DFT results

## gamma2-AuZn₃, neutral zinc vacancy defect, Zn-rich
r2SCAN meta-GGA results
ΔE_f without atomic relaxation: 0.56 eV

## O₂₃Rb₆Si₁₀ (Amm2, orthorhombic), neutral oxygen vacancy defect, site 4c at 0.25 0 0.52, O-rich
r2SCAN meta-GGA results
ΔE_f without atomic relaxation: 5.58 eV
change in total magnetization: 0.0 μ_B

## GaLi₂Rh (F4̄3m, cubic), neutral rhodium vacancy defect, Rh-rich
r2SCAN meta-GGA results
ΔE_f without atomic relaxation: 1.67 eV
change in total magnetization: 0.0 μ_B

## Al₂Pd (Fm3̄m, cubic), neutral palladium vacancy defect, Pd-rich
r2SCAN meta-GGA results
ΔE_f without atomic relaxation: 3.07 eV
change in total magnetization: 0.0 μ_B

## ordered Cd₀.₂₅Zn₀.₇₅O (P3m1, trigonal), neutral oxygen vacancy defect, site 1b at 1/3 2/3 0.91, O-rich
r2SCAN meta-GGA results
ΔE_f without atomic relaxation: 2.69 eV
change in total magnetization: 0.0 μ_B

## Ge₂Pt (Pnnm, orthorhombic), neutral germanium vacancy defect, Ge-rich
r2SCAN meta-GGA results
ΔE_f without atomic relaxation: 1.97 eV
change in total magnetization: 0.0 μ_B

## HgWO4 (C2/c), neutral O vacancy, site 8f at 0.1 0.09 0.03, O-rich
r2SCAN meta-GGA results
ΔE_f without atomic relaxation: 4.44 eV
change in total magnetization: 0.0 μ_B

## ErGaIr (Pnma, orthorhombic), neutral gallium vacancy defect, Ga-rich
r2SCAN meta-GGA results
ΔE_f without atomic relaxation: 2.66 eV
ΔM_tot (excluding 4f moments): 0.0 μ_B